Simulation summary

- CaIrO3-type Al2O3 (Cmcm): r2SCAN0 total magnetic moment 0.00 μB/formula unit
- CsYS2 (R3m): HSE06 hybrid DFT total magnetic moment per formula unit 0.00 μB
- Ag2MgO2 (P-3m1): r2SCAN meta-GGA magnetic moment 0.00 μB/formula unit
- Ba2CrNbO6 (Fm-3m): DD-r2SCANH (remark: not the ground state) total spin moment 3.0 μB per formula unit
- Rb3Cd2O4 (C2/m): r2SCAN meta-GGA total magnetic moment 1.00 μB/formula unit
- CsYO2 (P6_3/mmc): r2SCAN0 magnetic moment 0.00 μB/formula unit
- BaCo6As2 (P4/mmm): DFT (PBEsol) (remark: another spin order may be lower) magnetic moment 6.73 μB per formula unit
- Sc2Zr5In (Amm2): r2SCAN meta-GGA total spin moment per formula unit 0.00 μB
- Ag2PdAl (I4/mmm): r2SCAN meta-GGA total magnetic moment 0.00 μB/formula unit
- Zr3Co3Ga (Cmcm): r2SCAN meta-GGA total spin moment 0.00 μB/formula unit
- Ca2Fe7O11 (C2/m): r2SCAN+rVV10 magnetic moment 0.00 μB per formula unit
- CdI2-type MnO2: r2SCAN+U magnetic moment 3.0 μB per formula unit